Simulation summary

Rb2Ce3O6 [C2/m]; HSE; largest absolute integrated magnetization in any Ce atomic sphere: 0.63 μ_B
LiTlMnI4 [I-4]; HSE; largest absolute integrated magnetization in any Mn atomic sphere: 4.57 μ_B
La3PtO7 [Cmcm]; HSE; largest absolute integrated magnetization in any Pt atomic sphere: 0.39 μ_B; largest absolute integrated magnetization in any O atomic sphere: 0.11 μ_B
NaMnBO3 [C2/c]; HSE; largest absolute integrated magnetization in any Mn atomic sphere: 4.24 μ_B